compound  space group  case  method  remark  result
BaCuS2  #129  -  r2SCAN meta-GGA  -  quadrupole coupling size (Cu) 35.9 MHz; highest NQR line (Cu) 17.9 MHz
La6Ru2Sn  #12  -  r2SCAN meta-GGA  -  absorption of a small sphere in water (400 to 700 nm) 14 μm²/μm³; absorption of a small sphere in water (700 to 1350 nm) 4.8 μm²/μm³
Na2PuSnTe4  #10  -  r2SCAN+rVV10  -  mean Bader charge (Na) 0.85 e; mean Bader charge (Pu) 1.60 e; mean Bader charge (Sn) 0.83 e; mean Bader charge (Te) -1.03 e
Sn3SbO4F3  #146  -  GGA-PBEsol  -  elastic constant C13 7.28 GPa; elastic constant C33 94.09 GPa; elastic constant C44 5.51 GPa; Poisson's ratio (Hill average) 0.319; longitudinal speed of sound in a polycrystal 2.236 km/s; transverse speed of sound in a polycrystal 1.152 km/s
Mn2CrVTe6  #146  -  r2SCAN+rVV10  -  states at Fermi level with spin-orbit coupling 0.34 per eV per atom
monoclinic HfO2  P21/c  Ti on Hf's site next to a vacancy of Hf  r2SCAN meta-GGA  the host may rearrange around Ti_Hf–v_Hf(0); the host may rearrange around Ti_Hf–v_Hf(-1); Ti_Hf–v_Hf can rearrange into a lower defect  transition level above valence band (0/-1) 1.13 eV
LiNbO3-type FeScO3  R3c  at 600 K  r2SCAN+U  -  median free path (heat carriers) 19 nm; median speed (heat carriers) 4.1 km/s; median lifetime (heat carriers) 4.1 ps
CaCuScTe3  #62  -  r2SCAN + spin-orbit coupling  -  valence spin splitting 0.00 meV; valence spin splitting coefficient α 0.00 eV Å; conduction spin splitting 0.00 meV; conduction spin splitting coefficient α 0.00 eV Å
Sr3Mg3In8  Immm  -  r2SCAN meta-GGA  -  electron phonon coupling lambda 0.38; three lowest branches share of lambda 21 %; superconducting temperature 0.12 K; superconducting temperature anisotropic 0.15 K; superconducting temperature by McMillan's formula 0.14 K; superconducting temperature by Allen and Dynes formula 0.14 K
Ba6Pd5O15  #5  -  r2SCAN + spin-orbit coupling  -  valence spin splitting 5 meV; conduction spin splitting 12 meV
HfNiRuGa  #216  Ru-99 Moessbauer spectrometry  r2SCAN meta-GGA  -  isomer shift against Ru metal (Ru) -0.25 mm/s; quadrupole coupling (Ru) 0.00 mm/s
Cs2KBO3  #5  -  r2SCAN shifted to the HSE06 gap  -  refractive index at long wavelengths 1.66; electronic permittivity 2.76; refractive index at 589 nm 1.68; birefringence at long wavelengths 0.019; birefringence at 589 nm 0.022; Abbe number 41